ordered Hf0.75Ti0.25N in R-3m, No. 166, (01-15)-oriented surface
functional: r²SCAN
work function: 3.0 eV

Nb2 O3 in C2/c, No. 15
functional: r²SCAN
Fermi-level DOS projected onto Nb 4d orbitals (per eV per Nb atom): 0.42
Fermi-level DOS projected onto O 2p orbitals (per eV per O atom): 0.068